DFT results

Crystal & Space group & Method & Result \\
\hline
HfSnO4 & P21212 & r2SCAN & unit cell volume 144.2 Å³; number of formula units Z 2; volume per atom 12.01 Å³ \\
tricalcium silicate & P-43m & MACE-MPA-0 (machine-learned potential) & volume of the conventional unit cell 126.0 Å³; number of formula units Z 1 \\
NdPb2VO6 & C2/c & PBE+U & unit cell volume (Z = 4) 582.8 Å³ \\
In3O20Rb2Re5 & C2 & r2SCAN & unit cell volume 2179 Å³; number of atoms in the cell 120 \\
Cs3S3Tm & C2/m & r²SCAN+rVV10 & unit cell volume (Z = 4) 1091 Å³; volume per atom 38.96 Å³ \\
HgMg2N2 & I4/mmm & PBEsol & unit cell volume 128.3 Å³; number of atoms in the cell 10; volume per atom 12.83 Å³ \\
Ge8Si5Ta3 & Pmm2 & PBE & unit cell volume 361.1 Å³; number of formula units Z 1 \\
CuNiTi4 & P4/mmm & PBEsol & conventional cell volume (Z = 1) 86.90 Å³ \\
Ta3NbP4 & C2 & PET-OMAD-S (machine-learned potential) & cell volume 247.6 Å³; number of formula units Z 2; volume per atom 15.48 Å³ \\
Cd4Rh & Im-3m & r2SCAN & conventional cell volume (10 atoms) 238.1 Å³; volume per atom 23.81 Å³ \\
Ag6MgZn6 & R-3 & r2SCAN & volume of the unit cell (hexagonal axes, 39 atoms) 620.9 Å³ \\
gold monosulfide & P21/c & BEEF-vdW & unit cell volume 174.7 Å³; number of formula units Z 4 \\